Calculations on Sc2In4O9 (P-3c1) with r²SCAN yield a cell volume V of 372.3 Å³ and a number of atoms in the cell of 30. Calculations on PaPu2F11 (Ibam) with r2SCAN+U yield a unit cell volume (56 atoms) of 1011 Å³ and a volume per atom of 18.05 Å³. With r²SCAN, we obtain for Al2Ga2SnAs2Se (C2) a unit cell volume (16 atoms) of 397.6 Å³. Calculations on CaNiIn4 (Cmcm) with PET-OMat-S (machine-learned potential) yield a unit-cell volume of 553.7 Å³ and a number of formula units Z of 4. With PBEsol, we obtain for ordered TiPtSn0.75Si0.25 (Amm2) a unit cell volume (24 atoms) of 449.3 Å³. Calculations on RuAl3 (C2/c) with r²SCAN yield a cell volume V of 238.3 Å³, a number of formula units Z of 4 and a volume per atom of 14.89 Å³. With HSE06, we obtain for Nb (Fd-3m) a cell volume (24 atoms) of 444.4 Å³ and a volume per atom of 18.52 Å³. Calculations on KBaSb (P63/mmc) with LDA yield a cell volume of 216.2 Å³ and a number of atoms in the cell of 6. With r²SCAN, we obtain for Ti3Fe5Si2 (P4/mbm) a unit cell volume (Z = 2) of 257.8 Å³. Calculations on spinel MgRh2O4 with AM05 yield a unit-cell volume (56 atoms) of 624.5 Å³. Calculations on Cs12S5F2 (Cmmm) with PBE yield a unit cell volume of 1644 Å³, a number of atoms in the cell of 38 and a volume per atom of 43.27 Å³. With r²SCAN, we obtain for Hf2Nb3P2 (C2/m) a unit-cell volume of 242.8 Å³ and a number of atoms in the cell of 14. With r2SCAN+rVV10, we obtain for BaSr2Mn6N6 (R-3) a unit-cell volume (hexagonal axes) of 634.9 Å³ and a number of atoms in the cell of 45. Calculations on Tl2BiScS4 (P2/m) with r2SCAN+rVV10 yield a unit cell volume (8 atoms) of 199.0 Å³. Calculations on RbAu4Zn4 (I4/m) with r²SCAN yield a conventional cell volume (Z = 2) of 380.0 Å³ and a volume per atom of 21.11 Å³. With SOGGA11, we obtain for Sn3SiGe4 (P-43m) a unit cell volume of 212.8 Å³ and a number of formula units Z of 1. With PET-OMat-S (machine-learned potential), we obtain for WTi2SiO8 (Pm) a unit cell volume of 124.9 Å³, a number of formula units Z of 1 and a volume per atom of 10.41 Å³. With PBE, we obtain for zirconium monosilicide (ZrSi) (Fm-3m) a unit-cell volume of 157.1 Å³, a number of atoms in the cell of 8 and a volume per atom of 19.64 Å³. With r²SCAN, we obtain for Ca5AuSn4 (P4/mmm) a cell volume (Z = 1) of 269.5 Å³. With rev-vdW-DF2, we obtain for ScCu2InO4 (P-3m1) a cell volume of 107.2 Å³ and a number of formula units Z of 1. Calculations on MgZn4O5 (P3m1) with rigid-ion Morse (force field) yield a unit cell volume of 234.3 Å³ and a number of formula units Z of 2. Calculations on A-type Y2O3 (P-3m1) with PBE yield a cell volume (Z = 1) of 68.79 Å³ and a volume per atom of 13.76 Å³. Calculations on LaPt4Ga6 (P-6m2) with r²SCAN yield a unit cell volume (11 atoms) of 190.2 Å³. Calculations on ScCoNiZn (F-43m) with r²SCAN yield a volume of the conventional unit cell of 214.4 Å³ and a number of formula units Z of 4.